compound  space group  system  theory  remark  result
wolframite-type nickel(II) molybdate  P2/c  -1.2% uniaxial strain along [100]  HSE  not the ground state  lattice constant a 4.549 Å; lattice constant b 5.716 Å; lattice constant c 4.862 Å; density 5.745 g/cm³; mean distance to the nearest neighbour 1.846 Å; shortest distance from O to its first shell of neighbours 1.769 Å
TiSn2NbSe8  P3m1  -3% biaxial strain in the (0001) plane  r2SCAN+D3(BJ)  -  lattice constant a 3.572 Å; lattice constant c 25.12 Å; density 6.041 g/cm³; mean distance to the nearest neighbour 2.614 Å; shortest distance from Se to its first shell of neighbours 2.554 Å; longest distance from Se to its first shell of neighbours 2.646 Å